DFT results

Formula  Space group  System  Theory  Remark  Result
sodium yttrium sulfide  R-3m, rhombohedral  conduction-band electrons  r²SCAN with spin–orbit coupling  -  highest power factor over relaxation time (300 K) 13 ×10¹⁰ W/(m K² s); highest power factor over relaxation time (600 K) 35 ×10¹⁰ W/(m K² s); highest power factor over relaxation time (900 K) 63 ×10¹⁰ W/(m K² s)
ordered CuGa0.5Al0.5O2  P-3m1, trigonal  conduction-band electrons  r²SCAN with spin–orbit coupling  -  highest power factor over relaxation time (300 K) 3.2 ×10¹⁰ W/(m K² s); highest power factor over relaxation time (600 K) 8.6 ×10¹⁰ W/(m K² s); highest power factor over relaxation time (900 K) 14 ×10¹⁰ W/(m K² s)
barium hydride iodide  P4/nmm, tetragonal  holes  r²SCAN with spin–orbit coupling  -  highest power factor over relaxation time (with a coefficient of at least 100 microvolt per K, 300 K) 3.4 ×10¹⁰ W/(m K² s); highest power factor over relaxation time (with a coefficient of at least 100 microvolt per K, 600 K) 15 ×10¹⁰ W/(m K² s)
Rb3ErP2O8  P-3m1, trigonal  holes  r²SCAN with spin–orbit coupling  The holes are so heavy that they may hop rather than move in bands, which the calculation assumes  highest power factor over relaxation time (300 K) 20 ×10¹⁰ W/(m K² s); highest power factor over relaxation time (600 K) 22 ×10¹⁰ W/(m K² s); highest power factor over relaxation time (900 K) 21 ×10¹⁰ W/(m K² s)
InI  Cmcm  electrons  HSE06 with spin–orbit coupling  -  highest power factor over relaxation time (with a coefficient of at least 100 microvolt per K, 300 K) 4.2 ×10¹⁰ W/(m K² s); highest power factor over relaxation time (with a coefficient of at least 100 microvolt per K, 600 K) 13 ×10¹⁰ W/(m K² s); highest power factor over relaxation time (with a coefficient of at least 100 microvolt per K, 900 K) 67 ×10¹⁰ W/(m K² s)
La6Ge3S14  P3, trigonal  conduction-band electrons  HSE06 with spin–orbit coupling  -  highest power factor over relaxation time (300 K) 6.3 ×10¹⁰ W/(m K² s); highest power factor over relaxation time (600 K) 12 ×10¹⁰ W/(m K² s); highest power factor over relaxation time (900 K) 15 ×10¹⁰ W/(m K² s)
ordered ZnGe0.5Si0.5As2  I-42m, tetragonal  conduction-band electrons  r²SCAN with spin–orbit coupling  The undoped crystal's own electrons and holes change the coefficient by 10 μV/K or more up to 10¹⁹ per cm³ at 300 K, up to 10¹⁹ at 600 K and up to 10²⁰ at 900 K, and the second set's often at heavier doping and lower temperature too. Those values hang on the overlap, and on giving electrons and holes the same relaxation time. r2SCAN can close a real gap. HSE06 gives these bands a gap of 0.35 eV  highest power factor over relaxation time (300 K) 3.4 ×10¹⁰ W/(m K² s); highest power factor over relaxation time (600 K) 13 ×10¹⁰ W/(m K² s); highest power factor over relaxation time (900 K) 34 ×10¹⁰ W/(m K² s)
AlRhFeTi  F-43m, cubic  holes  HSE06 with spin–orbit coupling  -  highest power factor over relaxation time (300 K) 9.2 ×10¹⁰ W/(m K² s); highest power factor over relaxation time (600 K) 26 ×10¹⁰ W/(m K² s); highest power factor over relaxation time (900 K) 54 ×10¹⁰ W/(m K² s)